Calculated properties

a Ta3AlC2(0001) [P6_3/mmc]/MgTiO3(01-12) [R-3] Schottky contact was studied in r2SCAN+rVV10 with HSE06 band edges (remark: this method failed a lab check: a barrier's change between two metals on one substrate), where its electron barrier equals 0.85 eV and its hole barrier equals 4.41 eV.
Within HSE06, Sr2MnSnO6 (I4/m) (-1.2% biaxial strain in the (001) plane) is found to have a volume of 11.8 Å³/atom.
Within r²SCAN, ScMo2O7F (P2/c) is found to have a formation energy of -2.65 eV/atom.
TiNb5C4 (C2/m) was studied in r²SCAN, where its volume equals 12.9 Å³/atom.
Within r²SCAN, diffusion of interstitial N in wurtzite BeO (charge state -3) (remark: this method missed its lab check) is found to have a migration barrier (in all three dimensions) of 2.94 eV.
Within HSE06, Na6OSe2 (P-3m1) is found to have a volume of 20.1 Å³/atom.
Within r²SCAN, In2BP3 (I-4m2) (-3% uniaxial strain along [001]) is found to have an energy relative to the unstrained cell of 6.657 meV/atom and a uniaxial stress, positive in tension of -3.312 GPa.
Within r²SCAN, KLiBaF4 (Cmcm) is found to have a field gradient Vzz (K) of 0.58 ×10²¹ V/m², a field gradient's asymmetry (K) of 0.96, a quadrupole coupling size (K) of 0.844 MHz, a highest NQR line (K) of 0.482 MHz, a field gradient Vzz (Li) of 0.151 ×10²¹ V/m² and a field gradient's asymmetry (Li) of 0.13.